Simulation summary

- Ca3CoN3 [P63/m, No. 176], start: r²SCAN: spin-polarised G0W0@r2SCAN (with r2SCAN+U's spin-orbit coupling added) G0W0 quasiparticle band gap including spin-orbit coupling (r2SCAN starting point) 1.55 eV, CBM spin splitting (G0W0+SOC, r²SCAN starting point) 0.00 eV, energy of the lowest unoccupied d level above the conduction band minimum (G0W0 on r2SCAN, with SOC) 0.00 eV